Calculated properties

We ran PET-OMAD-S (machine-learned potential) on tetragonal cadmium germanium arsenide (CdGeAs<sub>2</sub>) (space group P-4m2, tetragonal) and found that its lowest optical phonon at the zone centre (negative if imaginary) is 50.98 cm⁻¹, its mean linear thermal expansion coefficient at 300 K is 7.537 10⁻⁶/K, its mean Grüneisen parameter at 300 K is 0.846, its heat capacity at constant pressure at 300 K is 95.20 J/(mol K) and its entropy at 298.15 K is 152.96 J/(mol K). In the lab, CdGeAs2 (I-42d) shows a heat capacity of 96 J/(mol K) and a standard entropy of 153 J/(mol K) (298 K, integrated from measured Cp, low-temperature calorimetry).
When orthorhombic CrNi<sub>2</sub>Ru (space group Pmmn, orthorhombic) is calculated with r2SCAN, the energy above hull is 54 meV/atom, the cohesive energy is 4.72 eV/atom, the states at Fermi level is 1.00 per eV per atom, the unenhanced Sommerfeld coefficient is 9.44 mJ/(mol K²) and the density is 9.54 g/cm³.